Calculated properties

Calculations on Zr-Al glass (27 at.% Al, balance Zr) with r2SCAN meta-GGA (remark: a learned potential made the glass; this method failed its lab check) yield a κ_tot at 600 K of 9.08 W/mK.